First-principles data

SnPbZn2K4 [No. 38]; r²SCAN; cell volume 570.1 Å³; number of formula units Z 2
Ga3AsSb2 [No. 36]; MACE-MPA-0 (machine-learned potential); unit-cell volume (Z = 4) 665.0 Å³
GaV2O6 [Cm]; r2SCAN+U; cell volume 193.0 Å³; number of formula units Z 2; volume per atom 10.72 Å³
DyTiGe [P4/nmm]; r²SCAN; unit-cell volume (Z = 2) 125.5 Å³